{"compound": "3C-SiC", "space_group": "F-43m", "method": "DFT (r2SCAN)", "cell volume V [Å³]": 82.64, "number of formula units Z": 4}
{"compound": "RhCoMnHf", "space_group": "F-43m, #216", "method": "DFT (PBEsol)", "volume of the unit cell [Å³]": 230.3, "number of formula units Z": 4}